Calculated properties

Crystal & Symmetry & Method & Result \\
\hline
scandium tin niobium oxide ScSnNbO$_{6}$ & P4$_{2}$nm, tetragonal & r²SCAN shifted to the HSE06 gap & refractive index extrapolated to infinite wavelength 2.11; electronic dielectric constant 4.45; n(589 nm) 2.17; birefringence in the long-wavelength limit 0.115; double refraction for 589 nm light 0.120; V-number 28 \\
Bi$_{3}$La$_{6}$SbTe$_{2}$ & C2/m, monoclinic & r²SCAN+rVV10 & calculated E$_{g}$^SOC 0.00 eV \\
AlCsGeO$_{4}$ & Imm2, orthorhombic & r²SCAN & hole effective mass along [100] 6.7 m₀; hole eff. mass (c direction) 10 m₀ \\
Y7FeCl12 & R-3 & r²SCAN+rVV10 & magnetization M 0.00 μB per atom \\